Calculated properties

Task: estimate the r2SCAN+rVV10 result for Sc2GeSe4 (Fd-3m, no. 227).
Answer: C11 68.8 GPa, C12 50.7 GPa and C44 8.0 GPa

Q: What does HSE06 hybrid DFT give for Ce2SbON (I-4m2, no. 119)?
A: The computed direct band gap is 0.30 eV, the computed fundamental gap including spin–orbit effects is 0.07 eV and the computed E_g^dir (with SOC) is 0.07 eV.

Q: What does r2SCAN meta-GGA give for BaFeCoP2 (I-4m2, no. 119)?
A: The NN Co–P separation is 2.23 Å, the NN Fe–P separation is 2.23 Å and the NN Ba–P separation is 3.35 Å.

Task: estimate the r2SCAN meta-GGA result for RuSbAs (Pmn21, no. 31).
Answer: C11 234 GPa, C12 39.1 GPa, C13 90.8 GPa, C22 332 GPa, C23 95.5 GPa and C33 281 GPa

Task: estimate the r2SCAN meta-GGA result for Y3Pd2Ge4 (C2/m, no. 12).
Answer: imaginary dielectric function ε_2 (interband only) at 3 eV 14 and imaginary dielectric function ε_2 (interband only) at 5 eV 8.4

Task: estimate the r2SCAN with HSE06 band edges result for V_{Cd} in ordered Cd0.75Zn0.25S (P-43m, no. 215) (remark: further charges may be stable).
Answer: ZPL energy for electron capture by the -1 charge state 1.10 eV, structural relaxation energy after a defect of charge -1 captures an electron 0.54 eV, average phonon energy for electron capture in charge state -1 19 meV, S (Huang–Rhys, lower bound) for e⁻ capture at q = -1 28.1, classical electron capture barrier for charge state -1 0.15 eV and photoluminescence peak energy for radiative recombination of a conduction-band electron with the defect in charge state -1 0.56 eV

Q: What does MACE-MPA-0 (machine-learned potential) give for FeAuF6 (R-3, no. 148) (biaxial ε_∥ = -0.8%, (10-10) plane)?
A: The volume is 16.2 A^3/atom.

Q: What does r2SCAN+U give for Ba2CrMoO6 (I4/mmm, no. 139)?
A: The magnetization M is 0.00 Bohr magnetons per atom.

Task: estimate the r2SCAN with spin–orbit coupling result for C6H4Cu2N4S2 (P21/c) (remark: The undoped crystal's own electrons and holes change the coefficient by 10 μV/K or more up to 10¹⁹ per cm³ at 900 K, and the second set's often at heavier doping and lower temperature too. Those values hang on the gap, and on giving electrons and holes the same relaxation time. r2SCAN usually makes a gap too narrow. HSE06 gives these bands a gap of 2.05 eV).
Answer: Seebeck coefficient along the maximum-conductivity direction at zero doping and T = 600 K 388 uV/K, Seebeck coefficient along the maximum-conductivity direction at zero doping and T = 900 K 347 uV/K, Seebeck coefficient α without doping (second most conductive axis, T = 600 K) 924 uV/K and Seebeck coefficient α without doping (second most conductive axis, T = 900 K) 667 uV/K

Q: What does r2SCAN meta-GGA give for CaBe2N2 (I4/mcm, no. 140)?
A: The a-axis thermal pressure coefficient at 300 K is 1.7 MPa/K, the ∂P_b/∂T at constant strain at 300 K is 1.7 MPa/K and the c-axis thermal pressure coefficient at 300 K is 3.7 MPa/K.

Task: estimate the r2SCAN meta-GGA result for YPt6In (P4/mmm, no. 123).
Answer: density of states at the Fermi level with spin-orbit coupling 0.76 per eV per atom

Task: estimate the a dielectric-dependent hybrid with spin–orbit coupling result for the junction between NaNbO3 and BaTiO3 (substrate: KTaO3(001)).
Answer: barrier height for holes going from NaNbO3 to BaTiO3 -0.075 eV, computed band gap of NaNbO3 3.147 eV and computed band gap of BaTiO3 3.197 eV

Task: estimate the r2SCAN meta-GGA result for Cr2SiTe4 (Fd-3m, no. 227).
Answer: maximum on-site magnetic moment 3.45 μB, magnetisation μ_0M 0.41 T, absolute spin polarisation at the Fermi level 53 % and energy of the lowest non-ferromagnetic order relative to the ferromagnetic state 33.4 meV per magnetic atom

Task: estimate the r2SCAN meta-GGA result for LaMg3Rh4 (P4/mmm, no. 123).
Answer: volume 16.7 A^3/atom

Task: estimate the Boltzmann equation in r2SCAN result for Ag3PSe4 (Pmn21, no. 31) (temperature: 300).
Answer: ⟨Γ/ω⟩ (phonon BTE, r2SCAN, 300 K) 17.42 %

Q: What does r2SCAN+D3(BJ) give for ScTaS4 (P2/m, no. 10) (biaxial ε_∥ = +0.8%, (100) plane)?
A: The volume is 21.3 A^3/atom.

Q: What does r2SCAN meta-GGA give for Ti6Pd5Sn (Cmmm, no. 65)?
A: The Ti 3d projected DOS at the Fermi level (states/eV per Ti atom) is 1.19, the Pd 4d projected DOS at the Fermi level (states/eV per Pd atom) is 0.26, the Sn 5s projected DOS at the Fermi level (states/eV per Sn atom) is 0.048 and the Sn 5p projected DOS at the Fermi level (states/eV per Sn atom) is 0.28.

Q: What does r2SCAN meta-GGA give for AuSc2NpO8 (C2/m, no. 12)?
A: The zz component of the Sc electric-field-gradient tensor in its principal axis system is -3.09 ×10²¹ V/m², the Sc quadrupolar asymmetry parameter η_Q is 0.44, the unsigned quadrupole coupling constant (QCC) of Sc is 16.4 MHz and the maximum scandium nuclear quadrupole resonance (NQR) frequency is 3.45 MHz.

Q: What does PET-OMAD-S (machine-learned potential) give for La2Ga2AlAs5 (I-4m2, no. 119)?
A: The lowest zone-center optical phonon frequency (negative if imaginary) is -45.82 1/cm.

Task: estimate the r2SCAN meta-GGA result for HgPu2O2 (I4/mmm, no. 139).
Answer: DOS(E_F) 0.72 per eV per atom

Q: What does HSE06 hybrid DFT give for Cs2Ge2Se5 (C2/c, no. 15)?
A: The computed band-gap energy is 2.70 eV.

Q: What does r2SCAN meta-GGA give for Y3RhPd (P-1, no. 2)?
A: The mean Bader charge on yttrium atoms is 1.41 e, the mean Bader charge on rhodium atoms is -2.31 e and the mean Bader charge on palladium atoms is -1.91 e.

Q: What does r2SCAN meta-GGA give for Na2In2S3 (C2/m, no. 12)?
A: The m*_DOS (electrons) is 0.29 m_0, the electron effective density of states (Nc) at 300 K is 4e+18 cm⁻³, the energy offset of the second conduction band from the first is 1.27 eV, the valence-band hole effective mass is 0.78 m_0, the valence-band density-of-states effective mass is 1.6 m_0 and the valence band effective density of states N_v at 300 K is 4.9e+19 cm⁻³.

Q: What does r2SCAN meta-GGA give for Sc3CuO (P4/mbm)?
A: The heat of formation is -1.40 eV/atom.

Q: What does HSE06 hybrid DFT give for Y2O2(O2) (C2/m, no. 12)?
A: The computed direct band gap is 5.87 eV, the computed fundamental gap including spin–orbit effects is 5.66 eV, the density ρ is 5.22 g/cm³ and the energy above the convex hull of competing phases is 27 meV/atom.

Task: estimate the r2SCAN+rVV10 result for Na3NpPu2Se6 (C2/m, no. 12).
Answer: electron m* (∥ a) 9.1 m_0 and electron effective mass along [010] 9.7 m_0

Q: What does r2SCAN meta-GGA give for La2UO6 (Immm, no. 71)?
A: The E_above_hull is 0.0 meV/atom, the cohesive energy of the solid is 7.05 eV/atom, the density ρ is 7.98 g/cm³ and the ΔE_f with SOC is -3.698 eV/atom.

Q: What does r2SCAN meta-GGA give for BaPd2InGa (P4/nmm, no. 129)?
A: The imaginary dielectric function ε_2 (interband only) at 3 eV is 5.9 and the imaginary dielectric function ε_2 (interband only) at 5 eV is 5.6.

Q: What does r2SCAN meta-GGA give for ordered Mg0.2Zn0.8Cu3 (P4/mmm, no. 123)?
A: The bandwidth of hyperbolic dispersion is 0.00 eV and the mean imaginary part of the interband dielectric function from 800 to 2500 nm is 7.9.

Q: What does r2SCAN meta-GGA give for IrSi3P3 (P1)?
A: The shear modulus μ is 103 GPa, the E is 251 GPa, the Poisson's ratio is 0.21, the density ρ is 5.25 g/cm³, the bulk modulus under hydrostatic loading is 145 GPa and the universal elastic anisotropy index is 0.64.

Task: estimate the MS0 result for TiMnPdCd (Pmmm) (+1.5% biaxial strain in the (010) plane) (remark: doubtful).
Answer: computed band-gap energy 0.00 eV

Q: What does r2SCAN+rVV10 give for the Co2Al9(101)/Cu2MgSiSe4(110) interface?
A: The shortest interatomic distance across the interface is 2.41 Å.